SrLa3Al8 (P3m1) / DFT (r2SCAN) / imaginary dielectric function ε$_2$ (interband only) at 3 eV: 14 / imaginary dielectric function ε$_2$ (interband only) at 5 eV: 7.1
Ba-Sn compound Ba$_3$Sn$_{11}$ (Immm, orthorhombic) / DFT (r2SCAN) / imaginary dielectric function ε$_2$ (interband only) at 0.5 eV: 109 / imaginary dielectric function ε$_2$ (interband only) at 0.75 eV: 58 / imaginary dielectric function ε$_2$ (interband only) at 1 eV: 42 / imaginary dielectric function ε$_2$ (interband only) at 1.25 eV: 34 / imaginary dielectric function ε$_2$ (interband only) at 1.5 eV: 32 / imaginary dielectric function ε$_2$ (interband only) at 2 eV: 26
Sc-Hf-Ni compound Sc$_3$HfNi$_4$ (I4/mmm, tetragonal) / DFT (r2SCAN) / imaginary dielectric function ε$_2$ (interband only) at 0.5 eV: 17 / imaginary dielectric function ε$_2$ (interband only) at 0.75 eV: 13 / imaginary dielectric function ε$_2$ (interband only) at 1 eV: 16 / imaginary dielectric function ε$_2$ (interband only) at 1.25 eV: 9.6 / imaginary dielectric function ε$_2$ (interband only) at 1.5 eV: 6.8 / imaginary dielectric function ε$_2$ (interband only) at 2 eV: 7.5
La-Ag-Ga compound LaAg$_3$Ga$_2$ (C2/m, monoclinic) / DFT (r2SCAN) / imaginary dielectric function ε$_2$ (interband only) at 0.5 eV: 97 / imaginary dielectric function ε$_2$ (interband only) at 0.75 eV: 53 / imaginary dielectric function ε$_2$ (interband only) at 1 eV: 36 / imaginary dielectric function ε$_2$ (interband only) at 1.25 eV: 27 / imaginary dielectric function ε$_2$ (interband only) at 1.5 eV: 20 / imaginary dielectric function ε$_2$ (interband only) at 2 eV: 14
ZrSbH (P$\bar{6}$m2, hexagonal) / DFT (r2SCAN) / imaginary dielectric function ε$_2$ (interband only) at 0.5 eV: 7.2 / imaginary dielectric function ε$_2$ (interband only) at 0.75 eV: 8.8 / imaginary dielectric function ε$_2$ (interband only) at 1 eV: 14 / imaginary dielectric function ε$_2$ (interband only) at 1.25 eV: 16 / imaginary dielectric function ε$_2$ (interband only) at 1.5 eV: 26 / imaginary dielectric function ε$_2$ (interband only) at 2 eV: 26
La-Mg-Pd compound La$_2$MgPd (P4/mmm, tetragonal) / DFT (r2SCAN) / imaginary dielectric function ε$_2$ (interband only) at 0.5 eV: 62 / imaginary dielectric function ε$_2$ (interband only) at 0.75 eV: 43 / imaginary dielectric function ε$_2$ (interband only) at 1 eV: 26 / imaginary dielectric function ε$_2$ (interband only) at 1.25 eV: 21 / imaginary dielectric function ε$_2$ (interband only) at 1.5 eV: 20 / imaginary dielectric function ε$_2$ (interband only) at 2 eV: 15
Cs$_3$Hg$_2$SnBr$_9$ (cesium mercury tin bromide) (P$\bar{3}$m1, trigonal) / r2SCAN+rVV10 / imaginary dielectric function ε$_2$ (interband only) at 3 eV: 1.9 / imaginary dielectric function ε$_2$ (interband only) at 5 eV: 2.4
Ti$_4$Zn$_2$O (titanium zinc oxide) (Fd$\bar{3}$m, cubic) / DFT (r2SCAN) / imaginary dielectric function ε$_2$ (interband only) at 0.5 eV: 50 / imaginary dielectric function ε$_2$ (interband only) at 0.75 eV: 37 / imaginary dielectric function ε$_2$ (interband only) at 1 eV: 35 / imaginary dielectric function ε$_2$ (interband only) at 1.25 eV: 33 / imaginary dielectric function ε$_2$ (interband only) at 1.5 eV: 28 / imaginary dielectric function ε$_2$ (interband only) at 2 eV: 21
Nb-V-Rh compound NbV$_5$Rh$_2$ (P$\bar{4}$m2, tetragonal) / DFT (r2SCAN) / imaginary dielectric function ε$_2$ (interband only) at 0.5 eV: 103 / imaginary dielectric function ε$_2$ (interband only) at 0.75 eV: 90 / imaginary dielectric function ε$_2$ (interband only) at 1 eV: 57 / imaginary dielectric function ε$_2$ (interband only) at 1.25 eV: 57 / imaginary dielectric function ε$_2$ (interband only) at 1.5 eV: 62 / imaginary dielectric function ε$_2$ (interband only) at 2 eV: 40
MoPt2Au (P4/mmm) / DFT (r2SCAN) / imaginary dielectric function ε$_2$ (interband only) at 0.5 eV: 86 / imaginary dielectric function ε$_2$ (interband only) at 0.75 eV: 59 / imaginary dielectric function ε$_2$ (interband only) at 1 eV: 49 / imaginary dielectric function ε$_2$ (interband only) at 1.25 eV: 34 / imaginary dielectric function ε$_2$ (interband only) at 1.5 eV: 30 / imaginary dielectric function ε$_2$ (interband only) at 2 eV: 27
Sr-La-Ir compound SrLa$_3$Ir$_8$ (R3m, rhombohedral) / DFT (r2SCAN) / imaginary dielectric function ε$_2$ (interband only) at 0.5 eV: 65 / imaginary dielectric function ε$_2$ (interband only) at 0.75 eV: 62 / imaginary dielectric function ε$_2$ (interband only) at 1 eV: 54 / imaginary dielectric function ε$_2$ (interband only) at 1.25 eV: 65 / imaginary dielectric function ε$_2$ (interband only) at 1.5 eV: 57 / imaginary dielectric function ε$_2$ (interband only) at 2 eV: 34
Er-Mg-Ru compound Er$_2$Mg$_3$Ru (P4/mmm, tetragonal) / DFT (r2SCAN) / imaginary dielectric function ε$_2$ (interband only) at 3 eV: 9.5 / imaginary dielectric function ε$_2$ (interband only) at 5 eV: 5.6